Al5Zn4Ag2 in No. 55 by DFT (r2SCAN) -> interband part of Im ε(ω) at a photon energy of 0.5 eV 235, interband part of Im ε(ω) at a photon energy of 0.75 eV 125, interband part of Im ε(ω) at a photon energy of 1 eV 75, interband part of Im ε(ω) at a photon energy of 1.25 eV 62, interband part of Im ε(ω) at a photon energy of 1.5 eV 45, interband part of Im ε(ω) at a photon energy of 2 eV 21